Task: estimate the r2SCAN result for W4MoCr [P4/mmm, #123].
Answer: interband ε2 (0.5 eV) 51, interband ε2 (0.75 eV) 38, interband ε2 (1 eV) 26, interband ε2 (1.25 eV) 24, interband ε2 (1.5 eV) 28 and interband ε2 (2 eV) 27

Q: What does r2SCAN+U give for CaCo2Sb2O8 [Cmc2_1, #36]?
A: The largest atomic moment is 2.57 μB, the magnetisation is 0.00 T and the lead of parallel spins over the best other order is -8 meV per magnetic atom.

Task: estimate the r2SCAN+rVV10 result for the (0001) surface of Sb2TeSe2 [R-3m] (ending in Se over Sb, from the bulk band edges).
Answer: surface electron affinity 4.8 eV

Task: estimate the HSE06 + spin-orbit coupling result for electrons in ZnPdF6 [R-3].
Answer: highest power factor over relaxation time (300 K) 21 ×10¹⁰ W/(m K² s), highest power factor over relaxation time (600 K) 35 ×10¹⁰ W/(m K² s) and highest power factor over relaxation time (900 K) 39 ×10¹⁰ W/(m K² s)

Measurements on EuO (Fm-3m) find an optical gap of 1.12 eV (rock salt, 4f-5d absorption edge).
Task: estimate the HSE06 result for EuO [Fm-3m, #225].
Answer: calculated least direct gap 0.35 eV

Task: estimate the PET-OMat-S (machine-learned potential) result for AgZn2InSe4 [Pm, #6] (remark: without LO-TO splitting).
Answer: highest zone-center phonon 217 cm⁻¹

Task: estimate the r2SCAN with HSE06 band edges result for Si on O's site in Dy2O3 [Ia-3].
Answer: emission width at 300 K (hole capture at charge +3) 0.60 eV

Q: What does r2SCAN+rVV10 give for SrTi8S16 [P-3m1, #164]?
A: The mean Bader basin volume (Sr) is 20.6 Å³, the mean Bader basin volume (Ti) is 8.8 Å³ and the mean Bader basin volume (S) is 26.5 Å³.

Task: estimate the r2SCAN shifted to the HSE06 gap result for Li3Pm2ErSe6 [C2/m, #12].
Answer: refractive index at long wavelengths 2.48, electronic permittivity 6.17, refractive index at 589 nm 2.67, birefringence at long wavelengths 0.113, birefringence at 589 nm 0.153 and onset of direct absorption at 1 per μm 3.30 eV

Q: What does r2SCAN+rVV10 give for MgPdInSb3 [P4/nmm, #129]?
A: The density is 7.08 g/cm³, the energy above competing phases is 201 meV/atom, the cohesive energy is 3.08 eV/atom and the states at Fermi level is 0.32 per eV per atom.

Q: What does r2SCAN+U give for Na4Mn3SiO7 [P3, #143]?
A: The density is 3.00 g/cm³ and the energy above competing phases is 222 meV/atom.

Q: What does r2SCAN give for Li2PrIrH8 [P-3m1, #164]?
A: The distance to the next valence band is 0.83 eV.

Task: estimate the r2SCAN result for Ag4Au4In [I4/mmm].
Answer: vibrational free energy (50 K) 15 meV/atom, vibrational free energy (100 K) 7 meV/atom, vibrational free energy (200 K) -26 meV/atom, vibrational free energy (298 K) -70 meV/atom, vibrational free energy (600 K) -250 meV/atom and vibrational free energy (1000 K) -550 meV/atom

Q: What does r2SCAN give for La2NpHfN4 [P2/m]?
A: The states at Fermi level with spin-orbit coupling is 0.40 per eV per atom.

Task: estimate the HSE06 + spin-orbit coupling result for positive charge carriers (holes) in La5GaTe8 [I-4, #82].
Answer: Seebeck coefficient at 300 K (doping 1e+18 per cm³) 568 μV/K, Seebeck coefficient at 300 K (doping 1e+19 per cm³) 370 μV/K, Seebeck coefficient at 300 K (doping 1e+20 per cm³) 178 μV/K and Seebeck coefficient at 300 K (doping 1e+21 per cm³) 40 μV/K

Q: What does HSE06 + spin-orbit coupling give for positive charge carriers (holes) in GaV3O9 [C2/c, #15] (remark: The holes are so heavy that they may hop rather than move in bands, which the calculation assumes)?
A: The Seebeck coefficient at 900 K (doping 1e+18 per cm³) is 824 μV/K, the Seebeck coefficient at 900 K (doping 1e+19 per cm³) is 626 μV/K, the Seebeck coefficient at 900 K (doping 1e+20 per cm³) is 427 μV/K and the Seebeck coefficient at 900 K (doping 1e+21 per cm³) is 228 μV/K.